Computed values

HSE gives O7 P2 Pt1 Sr1 [Imma] a computed band-gap energy of 2.3 eV.

Measurements on C1 I1 N1 (R3m) find a formation enthalpy of 166.1 kJ/mol (298.15 K). PBEsol+D3(BJ)-ATM predicts that C1 I1 N1 [Pmmn] has an E_f of 0.4 eV atom⁻¹.

r²SCAN predicts that Al4 Am1 O12 Pr3 [C2] has a me* (DOS) of 5.9 m₀, a conduction band effective density of states Nc at 300 K of 3.6e+20 cm⁻³, an energy distance to the next-lowest conduction band with the same spin orientation of 2.93 eV, an energy distance to the bottom of the conduction band of opposite spin of 2.21 eV, an effective mass (holes) of 3.0 m₀ and a density of states effective mass of holes of 2.6 m₀.

TASK predicts that ordered Cd0.6Zn0.4Te0.2Se0.8 [C2] has a computed direct–fundamental bandgap difference (TASK) of 0.00 eV.

HSE predicts that Ba12Sr4Ca7Mo8O45(BO3) [P1] has a computed band-gap energy of 1.4 eV.

r²SCAN gives Ag3 As1 S4 [I-42m] (remark: doubtful) a hole eff. mass (directional harmonic avg.) of 0.915 m₀.

r²SCAN+rVV10 predicts that Hf1 Se5 [Cmcm] has a Hf 5d partial density of states at the Fermi level per eV per Hf atom of 0.001 and a Se 4p partial density of states at the Fermi level per eV per Se atom of 0.004.

HSE predicts that lithium at the zinc position complexed with fluorine in an interstitial position in Ga1 In1 O4 Zn1 [P2/m] (an ordered alloy) (remark: Li_Zn–F_i can rearrange into a lower defect; shallow levels aren't counted) has a minimum stable charge of -2 e.